DFT results

At the PBE level, Fe$_3$TiSc$_2$Si$_3$ (Ima2) shows a unit cell volume of 506.5 Å³, a number of atoms in the cell of 36 and a volume per atom of 14.07 Å³.
At the PBEsol level, LaNa$_3$Cl$_6$ (R$\bar{3}$) shows a cell volume (hexagonal axes, 30 atoms) of 842.4 Å³.
At the r2SCAN level, lanthanum yttriate (R$\bar{3}$) shows a volume of the conventional unit cell (hexagonal axes, Z = 6) of 481.4 Å³.
At the PBE level, NaCl-type indium(II) telluride shows a unit cell volume of 248.6 Å³, a number of atoms in the cell of 8 and a volume per atom of 31.08 Å³.
At the MACE-MPA-0 (machine-learned potential) level, GaNi$_4$Fe$_3$ (Fmmm) shows a unit cell volume (32 atoms) of 374.1 Å³ and a volume per atom of 11.69 Å³.
According to r2SCAN, CaCo2Ga5 (Immm) has a cell volume of 263.5 Å³, a number of formula units Z of 2 and a volume per atom of 16.47 Å³.
According to MACE-MPA-0+D3(BJ) (machine-learned potential), BiSbSTe$_2$ (R3m) has a unit cell volume (hexagonal axes, Z = 3) of 444.6 Å³.
According to PBEsol, Ge2Si (I4/mcm) has a unit-cell volume (Z = 4) of 208.3 Å³.